formula; space group; theory; remark; result
Fe4Al3; I4/mmm; PET-OMat-S (machine-learned potential); -; "unit-cell volume 175.3 Å³; number of formula units Z 2; volume per atom 12.52 Å³"
Pt₄Ge; Cmmm; r2SCAN meta-GGA; -; "unit-cell volume (Z = 2) 161.1 Å³; volume per atom 16.11 Å³"
Sr₃CuO₂(O₂)₂; P2₁/c; r2SCAN+U; -; "cell volume (Z = 4) 585.6 Å³; volume per atom 14.64 Å³"
TiZrO₄; P2₁; DFT-LDA; -; "volume of the unit cell 123.4 Å³; number of atoms in the cell 12"
B1 SrTe; -; DFT (PBEsol); -; "unit cell volume 288.6 Å³; number of atoms in the cell 8; volume per atom 36.08 Å³"
Pt4Ag5; I4/mmm; DFT (PBEsol); -; "volume of the conventional unit cell (18 atoms) 284.7 Å³; volume per atom 15.82 Å³"
PdAu5Ni4; Cmmm; HSEsol; doubtful; "cell volume 292.2 Å³; number of formula units Z 2"
SnFe₃Ge₂; P6/mmm; r2SCAN meta-GGA; -; "unit cell volume 94.45 Å³; number of atoms in the cell 6"